First-principles data

formula & space group & system & theory & remark & result & experiment \\
\hline
cupric molybdate-III & - & Mo(3d5/2) photoemission peak & HSE06 hybrid DFT & - & VBM-referenced binding energy (BE) 228.67 eV & - \\
tetragonal Au$_{3}$NbPd$_{12}$ & P4/mmm & - & r2SCAN meta-GGA & - & average atomic basin volume of niobium from Bader analysis 12.4 Å^3; average atomic basin volume of palladium from Bader analysis 15.3 Å^3; average atomic basin volume of gold from Bader analysis 17.4 Å^3 & - \\
orthorhombic Fe$_{5}$GaNi$_{6}$ & Immm & - & r2SCAN meta-GGA & metallic, and in good metals electrons carry most of the heat & ratio of bulk modulus to shear modulus 2.32; longitudinal sound velocity 5.83 km/s; speed of sound (transverse waves) 3.05 km/s; mean sound velocity v$_{m}$ 3.41 km/s; Debye temperature T$_{D}$ 452 K; κ$_{L}$,min 1.3 W m-1 K-1 & - \\
vysotskite (palladium monosulfide) & - & - & r2SCAN meta-GGA & - & calculated smallest direct gap 0.270 eV & band gap 1.6 eV \\
FeOTe & Pmma & - & r2SCAN+rVV10 & - & shortest Fe–O distance 1.95 Å; shortest Fe–Te distance 2.90 Å & - \\
Ruddlesden–Popper GTOS & - & - & r2SCAN meta-GGA & - & m$_{e}$* (DOS) 2.1 mₑ; effective density of states in the conduction band at 300 K 7.7e+19 cm⁻³; spacing of the two lowest conduction bands in the spin channel of the CBM 0.02 eV; hole mass 0.80 mₑ; DOS effective mass m*$_{DOS}$ (holes) 2.5 mₑ; effective density of states for holes at T = 300 K 9.9e+19 cm⁻³ & - \\
rhombohedral Cl$_{2}$Pb$_{2}$Te & R$\bar{3}$m & - & optB88-vdW & - & lowest Γ-point phonon frequency excluding acoustic modes (imaginary reported as negative) 40.13 cm-1 & - \\
Li2AgBrCl2 & Cmc21 & - & r2SCAN meta-GGA & - & conduction-band effective mass 0.47 mₑ & - \\
spinel CuRh$_{2}$Se$_{4}$ & - & - & G0W0@r2SCAN & - & hot-electron lifetime at 2 eV (G0W0) 4.8 fs; G0W0 electron inelastic mean free path at 2 eV 1.9 nm; G0W0 electron inelastic mean free path at 5 eV 2.7 nm; inelastic lifetime τ of 2 eV holes in the G0W0 approximation 3.1 fs; hole IMFP at 2 eV (G0W0) 0.42 nm & - \\
C(0001) [P6$_{3}$/mmc] deposited on BN(0001) [P6$_{3}$/mmc] & - & - & r2SCAN+rVV10 & this method failed a lab check: work of separation & ideal work of separation 0.42 J m-2 & - \\
Ca4SiO6 & R-3c & - & r2SCAN meta-GGA & - & formation energy -3.1 eV/atom & - \\
rhombohedral B$_{5}$P$_{3}$Sb$_{2}$ & R3m & (0001) biaxial strain, ε = +3% & r2SCAN meta-GGA & - & mean atomic volume 15 A^3/atom & - \\
triclinic Cl$_{8}$KNp$_{2}$ & P$\bar{1}$ & - & r2SCAN+U & - & calculated band gap including spin-orbit coupling 0.00 eV & - \\
zinc-blende GaAs & F-43m & Be on Ga's site next to a vacancy of As & r2SCAN meta-GGA & the host may rearrange around Be_Ga–v_As(-2) & metastable transition level ε(−/2−) measured from the VBM 0.89 eV & - \\
rhombohedral Br$_{6}$LaNa$_{2}$Rb & R3 & - & r2SCAN+rVV10 & - & m$_{e}$* (DOS) 44 mₑ; effective density of states in the conduction band at 300 K 7.3e+21 cm⁻³; energy difference between the first and second conduction bands 0.04 eV; hole mass 7.5 mₑ; DOS effective mass m*$_{DOS}$ (holes) 15 mₑ; effective density of states for holes at T = 300 K 1.5e+21 cm⁻³ & - \\
trigonal O$_{6}$Sn$_{2}$Zr & P$\bar{3}$1m & - & HSE06 hybrid DFT & - & calculated band gap 5.0 eV & - \\
tetragonal MnNSiTh & P4/nmm & double counting: following, bands: r2scan, kelvin: 600 & r2SCAN+DMFT at 600 K & - & share of the density of states projected onto magnetic ions at the poorer gap edge in dynamical mean-field theory (0 if there is no gap or a wide band sets it) 0.00 % & - \\
monoclinic AuSSe$_{2}$Sn$_{4}$ & P2/m & - & r2SCAN+rVV10 & - & CIELAB lightness 81; CIELAB a* (+ red, − green) 0.00; yellowness (b*) -1; chroma in the CIE L*a*b* colour space 1 & - \\
tetragonal Cs$_{2}$O$_{9}$V$_{4}$ & P4$_{2}$/m & - & r2SCAN+U & - & m$_{e}$* (DOS) 16 mₑ; effective density of states in the conduction band at 300 K 1.5e+21 cm⁻³; spacing of the two lowest conduction bands in the spin channel of the CBM 0.00 eV; hole mass 18 mₑ; DOS effective mass m*$_{DOS}$ (holes) 17 mₑ; effective density of states for holes at T = 300 K 1.7e+21 cm⁻³ & - \\
rhombohedral Mg$_{4}$SeTe$_{3}$ & R3m & (0001) biaxial strain, ε = -2.4% & DSH & - & calculated band gap 3.5 eV & - \\
tetragonal O$_{3}$PdZn$_{2}$ & P$\bar{4}$m2 & - & HSE06 hybrid DFT & - & calculated E$_{g}$ (direct) 1.81 eV & - \\
NaMo6Cl13 & P-1 & - & r2SCAN+U and r2SCAN+U+rVV10 & - & max. polar LO freq. 382 cm-1 & - \\
VN(100) [Fm$\bar{3}$m] deposited on ZrCoBi(100) [F$\bar{4}$3m] & - & - & r2SCAN+rVV10 & this method failed a lab check: work of separation & ideal work of separation 2.00 J m-2 & - \\
BaBi2Se4 & Cmcm & (130) surface, ending in BaSe over 2 Se, from the bulk band edges & HSE06 hybrid DFT & - & E$_{vac}$ − E$_{VBM}$ 4.9 eV & - \\